Calculated properties

| compound | symmetry | case | theory | remark | result |
|---|---|---|---|---|---|
| In(101) coating on Mo-terminated MoC(0001) (tungsten carbide structure) | - | - | r2SCAN+rVV10 | - | interfacial cleavage energy 2.85 J m-2; work of adhesion (capped at twice the metal surface energy) 1.03 J m-2; θc 0 degrees; interfacial distance 2.40 angstrom |
| RhNbO4 | I41md | at 600 K | r2SCAN | - | lattice thermal conductivity along the a axis within a single 100 nm grain 4.4 W/(m K); phonon thermal conductivity in the b direction inside one 100 nm grain 4.4 W/(m K); c-axis κph within one 100 nm crystallite 3.9 W/(m K) |
| Y4Te3Se2S2 | C2/m | - | r2SCAN + spin-orbit coupling | - | spin splitting ΔEVB 0.00 meV; valence-band spin-splitting constant 0.00 eV Å; CB spin splitting 0.00 meV; conduction-band spin-splitting coefficient α 0.00 eV Å |
| Mg3HgSe4 | P-43m | - | perturbation theory (r2SCAN) | - | ε∞ (AMSET input) 5.3 |
| NdRhIn2 | Cmcm | (170) surface | r2SCAN | - | work function φ 3.51 eV |
| Sc2PuCl6 | C2/m | - | HSE06 | - | computed smallest valence-to-conduction band separation at the same k-point 0.65 eV |
| CsRbTiBr6 | P312 | - | r2SCAN+rVV10 | - | CBM effective mass 10.00 m0 |
| BaZnO2 | P3121 | (10-10) face | r2SCAN | - | surface energy σ 0.98 J m-2 |
| BaAl2SiSn | P3m1 | - | PET-OMAD-S (machine-learned potential) | - | average volume per atom 26.4 Å³/atom |
| Sr3CrTa2O9 | P-3m1 | - | r2SCAN+U | metallic, and in good metals electrons carry most of the heat | B/G ratio 1.78; speed of longitudinal sound waves 6.71 km/s; vt 3.80 km/s; Debye-averaged speed of sound 4.23 km/s; Debye temperature (ΘD) 542 K; minimum lattice thermal conductivity 1.5 W/(m K) |
| PdAgZnCd | F-43m | - | HSE06 | - | elastic constant C44 44.32 GPa; Poisson's ratio (Voigt–Reuss–Hill average) 0.418 |
| C4H12Cl4S2Zr | Cc | - | r2SCAN+rVV10 | - | normalized first moment of the occupied Cl 3p projected density of states about the VBM -1.96 eV |
| VAu2 | Immm | - | r2SCAN | - | lightness (L*) 75; a* value 2; color parameter b* 0.00; C* (CIELAB color) 2 |
| C12H9CdN3O4 | P-1 | - | r2SCAN+rVV10 | - | ΔE(VB1–VB2) 0.01 eV |
| TiAg2Al5 | I4/mmm | on the lattice of TiCo2Al5 | PBEsol | - | elastic constant C33 254.8 GPa; elastic constant C44 133.1 GPa; Poisson's ratio (Voigt–Reuss–Hill average) 0.326; isotropic aggregate VP 7.274 km/s; transverse sound velocity vt of the polycrystalline aggregate 3.697 km/s; θD from the mean sound velocity 518.4 K |
| CH6N2 | P21/c | - | r2SCAN+rVV10 | - | mh* along b 1.4 m0; mh at 2° to [001] 2.8 m0; hole effective mass at 2° from the normal to the bc plane 22 m0 |
| Cs2S3 | Cmc21 | - | r2SCAN and r2SCAN+rVV10 | - | maximum polar-mode LO frequency ωLO 466 cm-1 |
| GdAgSe2 | I41md | - | r2SCAN+rVV10 | - | total magnetic moment per atom 0.00 μ_B/atom |
| ordered CuIn0.5Ga0.5Te2 | Amm2 | - | MS1 | doubtful: it includes the strain energy of another functional's geometry | energy relative to the ordered I-42m structure 8.107 meV atom⁻¹ |
| Pb2HgCl4 | C2/m | - | r2SCAN+rVV10 shifted to the HSE06 gap | - | computed absorption onset relative to the band gap 0.02 eV; threshold energy for direct absorption of 10 per micrometer 3.32 eV; optical absorption coefficient for vertical transitions at a wavelength of 589 nm 0.00 per μm; ideal PCE at 0.5 μm absorber thickness (direct transitions only) 15.1 % |
| La6Bi5Te | C2/m | - | r2SCAN+rVV10 | metallic, and in good metals electrons carry most of the heat | B/G ratio 1.76; speed of longitudinal sound waves 3.52 km/s; vt 2.01 km/s; Debye-averaged speed of sound 2.23 km/s; Debye temperature (ΘD) 201 K; minimum lattice thermal conductivity 0.39 W/(m K) |
| C28H26CuN4O10 | P-1 | - | HSE06 | - | computed smallest valence-to-conduction band separation at the same k-point 3.91 eV |
| ordered Ba0.5Ca0.5AuAs0.75P0.25 | Cm | at 2 GPa | r2SCAN | - | computed band-gap energy 0.00 eV |
| Re4Si7 | Cm | - | PBE+D3 | - | enthalpy of formation -0.51 eV per atom |
| interface of GaAs with In0.625Al0.375P, strained to GaAs (001) | - | - | HSE06 + spin-orbit coupling | - | CBM of In0.625Al0.375P relative to GaAs 0.282 eV; VBM of GaAs relative to In0.625Al0.375P 0.599 eV; computed energy gap of GaAs 1.30 eV; computed energy gap of In0.625Al0.375P 2.19 eV |
| Mg13Pt2 | P-1 | - | r2SCAN | - | closest Mg–Pt contact distance 2.60 angstrom |
| La2In3 | P4/mbm | - | r2SCAN | - | intraband plasma frequency 2.67 eV; vF,rms 3.65 ×10⁵ m/s; ρ0 × λ 27.6 ×10⁻¹⁶ Ω m²; lowest free-carrier plasma energy 2.50 eV; maximum plasma energy ħω_p 2.75 eV; product of bulk resistivity and mean free path (ρ0λ) along the optimal axis 26.4 ×10⁻¹⁶ Ω m² |
| ZrNiCuSi2 | I-4m2 | +2.4% uniaxial strain along [100], other dimensions held | HSE06 | - | mean density of states in a window of roughly ±0.2 eV centred on EF 0.200 states/eV per atom; strain energy per atom 6.377 meV atom⁻¹; uniaxial stress (tension positive) 6.148 GPa |
| FrLiMgTeSe | C2221 | - | PBEsol | - | compression modulus 21 GPa |
| ZrICl | P1 | ordered variant in P1 | LDA | - | computed band-gap energy 0.37 eV |
| GaAlP2 | P-4m2 | - | r2SCAN | no self-trapped carrier was found | EST(h⁺) 0.00 eV |
| Cs2GeTe3O12 | R-3m | - | r2SCAN shifted to the HSE06 gap | - | n(0) 1.89; ε∞ 3.59; real part of the complex refractive index at 589 nm 1.94; long-wavelength refractive-index anisotropy 0.043; refractive-index anisotropy at 589 nm 0.044; threshold energy for direct absorption of 1 per micrometer 3.23 eV |